| crystal | symmetry | theory | width of the photon-energy range with hyperbolic dispersion [eV] | interband ε_2 averaged over 800–2500 nm |
|---|---|---|---|---|
| Y2Mg2Cu15 | R-3m | DFT-r2SCAN | 0.00 | 42 |
| Y2Cu3Au | Fmmm, No. 69 | DFT-r2SCAN | 0.00 | 41 |